First-principles data

formula; symmetry; case; functional; result
Cd2SeS; Cmmm; -; PBEsol; mean S–neighbor distance (4 nearest neighbors) 2.537 Å
chalcopyrite zinc tin phosphide; No. 122; -; r2SCAN; hole effective mass (harmonic mean over directions) 0.185 m_0
PbZnO₂; No. 62; -; HSE06; ΔEf -1.20 eV atom⁻¹
calcium chromate; No. 63; -; r2SCAN; "Pugh's ratio B/G 1.97; longitudinal speed of sound 5.19 km/s; shear-wave speed cs 2.85 km/s; mean acoustic wave velocity 3.18 km/s; Debye temperature (ΘD) 382 K; minimum phonon thermal conductivity 0.99 W m-1 K-1"
silver copper sulfide; No. 63; -; r2SCAN; "Ag 4d PDOS per atom integrated over occupied states 9.8; barycentre of the filled part of the Ag 4d band referenced to the valence band edge Ev -4.85 eV; Cu 3d PDOS per atom integrated over occupied states 9.7; barycentre of the filled part of the Cu 3d band referenced to the valence band edge Ev -2.84 eV; S 3p PDOS per atom integrated over occupied states 4.9; barycentre of the filled part of the S 3p band referenced to the valence band edge Ev -4.89 eV"
Ba₂CaTe₃; No. 164; point defect Ca_Ba, at the chemical potential limit most favorable to the defect; r²SCAN+rVV10 with HSE06 band edges; "defect formation energy at the valence band maximum (q = +2) 0.50 eV; defect formation energy at the valence band maximum (q = +1) 0.31 eV; defect formation energy at the valence band maximum (q = 0) 0.12 eV"
Pb₃MgSe₄; No. 123; -; r2SCAN; hole effective mass (harmonic mean over directions) 0.126 m_0
Os₄AlSi₃; No. 146; (101̄0) surface; r2SCAN; specific surface energy 2.67 J/m²